Simulation summary

Calculations on C11b PdTi₂ with r2SCAN yield a heat capacity per unit mass at 300 K of 0.356 J/(g K) and a C_el of 1.2 J/(mol K). With r2SCAN, we obtain for CaZn (Cmcm) a heat capacity per unit mass at 300 K of 0.480 J/(g K) and a C_el of 1.0 J/(mol K). With r2SCAN, we obtain for MgPtSi (Pnma) a heat capacity per unit mass at 300 K of 0.285 J/(g K) and a C_el of 0.6 J/(mol K). With r2SCAN, we obtain for As₂F₂OSr₂Ti₂ (I4/mmm) a heat capacity per unit mass at 300 K of 0.434 J/(g K) and a C_el of 0.9 J/(mol K). Calculations on InLaRh (P6̄2m) with r2SCAN yield a heat capacity per unit mass at 300 K of 0.216 J/(g K) and a C_el of 1.5 J/(mol K). Calculations on iron tetraboride (FeB4) (Pnnm) with r2SCAN yield a heat capacity per unit mass at 300 K of 0.761 J/(g K) and a C_el of 1.0 J/(mol K). Calculations on P₂Pd₂Sr (I4/mmm) with r2SCAN yield a heat capacity per unit mass at 300 K of 0.342 J/(g K) and a C_el of 1.5 J/(mol K). With r2SCAN+rVV10, we obtain for A7 antimony (Sb) a heat capacity per unit mass at 300 K of 0.203 J/(g K) and a C_el of 0.1 J/(mol K). Calculations on alpha-tungsten carbide (WC) with r2SCAN yield a heat capacity per unit mass at 300 K of 0.181 J/(g K) and a C_el of 0.2 J/(mol K). Calculations on BiTi₂ (I4/mmm) with r2SCAN yield a heat capacity per unit mass at 300 K of 0.239 J/(g K) and a C_el of 1.2 J/(mol K). Calculations on In₂PdSr (Cmcm) with r2SCAN yield a heat capacity per unit mass at 300 K of 0.239 J/(g K) and a C_el of 1.2 J/(mol K). With r2SCAN+U, we obtain for LaNiO₃ (R3̄c) a heat capacity per unit mass at 300 K of 0.431 J/(g K) and a C_el of 0.5 J/(mol K). Calculations on IrO₁₆Ru₇ (Immm) with r2SCAN yield a heat capacity per unit mass at 300 K of 0.380 J/(g K) and a C_el of 7 J/(mol K). With r2SCAN, we obtain for lanthanum monogermanide (LaGe) (Cmcm) a heat capacity per unit mass at 300 K of 0.239 J/(g K) and a C_el of 0.8 J/(mol K).